First-principles data

Cu₂CdGeTe₄ in I4̄2m, no. 121 by MS0 → cell volume (16 atoms) 448.2 Å³
K₃CrS₄ in Fmm2, no. 42 by DFT (PBE) → cell volume 915.8 Å³, number of formula units Z 4
IrNi₅PtAg in I2₁2₁2₁, no. 24 by PET-OMat-S (machine-learned potential) → cell volume (Z = 4) 410.0 Å³, volume per atom 12.81 Å³
LuTaO₄ in Pmn2₁, no. 31 by DFT (PBEsol) → cell volume 251.5 Å³, number of formula units Z 2
RbNaSc₂S₄ in P6̄m2, no. 187 by DFT (PBEsol) → cell volume 172.9 Å³, number of atoms in the cell 8
Ge5SiP6 in Cm by MACE-MPA-0+D3(BJ) (machine-learned potential) → cell volume (24 atoms) 493.4 Å³
Lu2Au3Hg in P4mm by r2SCAN meta-GGA → cell volume 122.4 Å³, number of formula units Z 1
BaPbHfZrO₆ in Pmmm, no. 47 by DFT (PBEsol) → cell volume 142.8 Å³, number of atoms in the cell 10, volume per atom 14.28 Å³
Sr₂MgBi₂ in Cmc2₁, no. 36 by HSE06 hybrid DFT → cell volume (20 atoms) 717.7 Å³, volume per atom 35.89 Å³
enargite-type Cu₃PSe₄ by r2SCAN meta-GGA → cell volume (16 atoms) 326.3 Å³
Ta₃AlC₂ MAX phase by DFT (PBE) → cell volume (Z = 2) 160.3 Å³
LaMgBeH7 in P1 by r2SCANh → cell volume 101.9 Å³, number of formula units Z 1
Li₂YSc₃S₆ in C2/m, no. 12 by r2SCAN meta-GGA → cell volume (24 atoms) 442.3 Å³
CdSnSTe in P4/mmm, no. 123 by PET-OMat-S (machine-learned potential) → cell volume 109.0 Å³, number of formula units Z 1
antifluorite Na₂S in Fm3̄m, no. 225 by r2SCAN meta-GGA → cell volume (12 atoms) 273.8 Å³
Sr₄PbSe₅ in I4/m, no. 87 by MACE-MPA-0 (machine-learned potential) → cell volume (20 atoms) 621.0 Å³
ZrNiSi₂ in Pmm2, no. 25 by DFT (PBEsol) → cell volume 236.2 Å³, number of formula units Z 4, volume per atom 14.76 Å³
monoclinic Cu₂SnS₃ by DFT (PBEsol) → cell volume 468.7 Å³, number of formula units Z 4, volume per atom 19.53 Å³
ScIn₂AlN₄ in Cmmm, no. 65 by DFT (PBEsol) → cell volume 180.3 Å³, number of formula units Z 2, volume per atom 11.27 Å³
AlSi₇C₇N in Pmn2₁, no. 31 by r2SCAN+rVV10 → cell volume (Z = 2) 330.2 Å³
In2GaAlS4 in I-4 by HSE06 hybrid DFT → cell volume 401.2 Å³, number of formula units Z 2, volume per atom 25.08 Å³
Zr₃HfSe₈ in Pmm2, no. 25 by PBE+D3(BJ) → cell volume 309.5 Å³, number of formula units Z 1
CaHg2Cd3 in P6/mmm by r2SCAN meta-GGA → cell volume (6 atoms) 146.5 Å³
CsRb₆Na₅O₁₂ in Pmm2, no. 25 by PBE+D3 → cell volume (24 atoms) 457.5 Å³, volume per atom 19.06 Å³
RhPd₂ in P3̄m1, no. 164 by r2SCAN meta-GGA → cell volume 44.04 Å³, number of atoms in the cell 3, volume per atom 14.68 Å³
Co₂Ni₂Ga₃ in R3, no. 146 by r2SCAN meta-GGA → cell volume (hexagonal axes, Z = 6) 495.2 Å³
FeB in P6̄m2, no. 187 by r2SCAN meta-GGA → cell volume (Z = 1) 16.04 Å³
MgPb₄Te₂S₂Se in C2/m, no. 12 by DFT-LDA → cell volume 532.3 Å³, number of formula units Z 2, volume per atom 26.62 Å³
Na₂ZnS₂ in P2₁/c, no. 14 by SevenNet-l3i5 (machine-learned potential) → cell volume (Z = 4) 436.5 Å³
LaAs₂ in P2₁/c, no. 14 by r2SCAN meta-GGA → cell volume (12 atoms) 305.6 Å³
AgZnN in P63/mmc by PET-OMat-S (machine-learned potential) → cell volume 84.14 Å³, number of formula units Z 2, volume per atom 14.02 Å³
Ca₄IrRh₂PtSi₄ in Pm, no. 6 by DFT (PBEsol) → cell volume 231.6 Å³, number of atoms in the cell 12